First-principles data

compound; symmetry; functional; result
HgCd3S3Se; R3m; r²SCAN+D3(BJ); "unit cell volume (hexagonal axes, 24 atoms) 623.3 Å³; volume per atom 25.97 Å³"
C2H2O4 (oxalic acid); P21/c; HSE06+D3(BJ); "cell volume V (Z = 2) 155.6 Å³; volume per atom 9.723 Å³"
SrZrO3; R3m; PBEsol; "volume of the conventional unit cell (hexagonal axes) 215.3 Å³; number of formula units Z 3; volume per atom 14.35 Å³"
K5H4F; R-3m; r2SCAN; unit cell volume (hexagonal axes, Z = 3) 647.4 Å³
YGaPbSi; P4/mmm; HISS+SOC; "conventional cell volume 174.8 Å³; number of atoms in the cell 8"
TaNb3Cr3; P6mm; HISS; "unit cell volume 106.0 Å³; number of formula units Z 1; volume per atom 15.14 Å³"
Cs2MgHgF6; P63/mmc; HSEsol; "volume of the unit cell 680.8 Å³; number of atoms in the cell 40"
LaP (lanthanum phosphide); P63/mmc; HSE06; "unit cell volume 113.8 Å³; number of formula units Z 2"
TaVO5; P21/m; PET-OMAD-S+D3(BJ) (machine-learned potential); "unit cell volume 159.2 Å³; number of formula units Z 2"
Mg2GeCrO5; P4/nmm; PBE+U; "volume of the conventional unit cell (18 atoms) 213.3 Å³; volume per atom 11.85 Å³"
Ag2CuAsTe4; I-4; PET-OMAD-S (machine-learned potential); cell volume (Z = 2) 463.7 Å³
cotunnite-type SrH2; Pnma; r²SCAN+rVV10; "volume of the unit cell 175.7 Å³; number of formula units Z 4"
MgSc2S4; Fd-3m; r2SCAN; "cell volume 1212 Å³; number of formula units Z 8"
Cd2TeSe; P-4m2; PBE; "cell volume 131.7 Å³; number of atoms in the cell 4"
RhRu2Ni; P3m1; PBE; "volume of the conventional unit cell 53.04 Å³; number of atoms in the cell 4"
Sc2TiB4N; R-3m; r2SCAN; "cell volume V (hexagonal axes) 469.0 Å³; number of formula units Z 6; volume per atom 9.770 Å³"
Li18Si7Ge; P3m1; PBE; "unit cell volume 394.2 Å³; number of atoms in the cell 26"
PdPt3O3Te; Pm; PBEsol; "unit cell volume 123.8 Å³; number of atoms in the cell 8"
Ti3C2Si; P63/mmc; HSEsol; "volume of the conventional unit cell 139.2 Å³; number of formula units Z 2"
HfNb2Mo3; Cmmm; LDA; "cell volume V 197.2 Å³; number of atoms in the cell 12"
antifluorite Mg2Sn; Fm-3m; PBE; "unit-cell volume 315.8 Å³; number of formula units Z 4"
chalcopyrite ZnGeP2; I-42d; SCAN; "cell volume V 316.2 Å³; number of atoms in the cell 16"
LaBiMn2O6; R3; r2SCAN; "unit cell volume (hexagonal axes) 362.1 Å³; number of formula units Z 3"
InGa2AlO6; Cm; PBE; "conventional cell volume 231.1 Å³; number of formula units Z 2; volume per atom 11.56 Å³"